First-principles data

## Cu$_5$Pt (Cmmm)
DFT (r2SCAN) results
energy above hull: 7 meV/atom
cohesive energy: 4.30 eV/atom
states at Fermi level: 0.28 per eV per atom
unenhanced Sommerfeld coefficient: 3.96 mJ/(mol K²)
density: 11.67 g/cm³
formation energy with spin-orbit coupling: -0.097 eV/atom

## Sc$_6$As$_2$Te$_3$Se (C2/m)
DFT (r2SCAN) results
energy above hull: 39 meV/atom
cohesive energy: 4.80 eV/atom
states at Fermi level: 0.48 per eV per atom
unenhanced Sommerfeld coefficient: 13.4 mJ/(mol K²)
density: 5.32 g/cm³
formation energy with spin-orbit coupling: -1.525 eV/atom

## In$_2$Cu$_4$MnMg (P4/mmm)
DFT (r2SCAN) results
energy above hull: 46 meV/atom
cohesive energy: 3.23 eV/atom
states at Fermi level: 0.25 per eV per atom
unenhanced Sommerfeld coefficient: 4.80 mJ/(mol K²)
density: 7.69 g/cm³